Na11La3H8O6 (Cmmm) was studied in PBEsol, at the ground state's structure, where its estimated depth of the Ce³⁺ 5d level below the conduction band edge equals 0.30 eV.

Within r2SCAN+rVV10, CsRbMgBr4 (P21/m) is found to have a b-axis hole effective mass of 0.55 mₑ and an out-of-plane hole effective mass (⊥ ab) of 43 mₑ.